* Pb3AlF9·H2O [P-1]: r2SCAN meta-GGA electrons per atom (filled shells, Pb 6s) 1.9, band centre from the valence band top (filled shells, Pb 6s) -4.30 eV, electrons per atom (filled shells, Pb 6p) 0.7, band centre from the valence band top (filled shells, Pb 6p) -3.35 eV, electrons per atom (filled shells, Al 3p) 0.5, band centre from the valence band top (filled shells, Al 3p) -4.15 eV
* Bi1 Fe6 Y12 [Im3̄, no. 204]: r2SCAN meta-GGA field gradient Vzz (Y) -7.15 ×10²¹ V/m², field gradient's asymmetry (Y) 0.58, field gradient Vzz (Fe) -4.56 ×10²¹ V/m², field gradient's asymmetry (Fe) 0.14, field gradient Vzz (Bi) 0.00 ×10²¹ V/m²